Crystal, Space group, Case, Method, Remark, Magnetic moment per atom [Bohr magnetons per atom]
Ba₂TiSnO₆, "Amm2, #38", -, r²SCAN, -, 0.0
LaYScAlO₆, "P4₂/n, #86", -, r²SCAN, -, 0.0
Na₄IrO₄, "I4/m, #87", -, r²SCAN, -, 0.0
Nb₆SnTe, "Pm3̄, #200", -, r²SCAN+rVV10, -, 0.0
Ti₃NbMoSi₃, "P4mm, #99", cell parameters taken from Ti₃NbMoAl₃, HSE, -, 0.2
VCuCd₂, "P4/mmm, #123", -, GGA-PBEsol, not the ground state, 0.5
AgMnF₅, "P1̄, #2", -, r²SCAN+U, -, 0.4
NaCuHg₂F₈, "Cmmm, #65", -, r²SCAN, -, 0.0
Fe₃OF₅, "C2/m, #12", -, r²SCAN+U, -, 0.1
Sc2Zr4Ti, R3m, -, r²SCAN, -, 0.1
MnPd₃, "Fm3̄m, #225", -, r²SCAN, -, 0.0
silver metaantimonate (AgSbO₃), "Pnn2, #34", -, r²SCAN, -, 0.0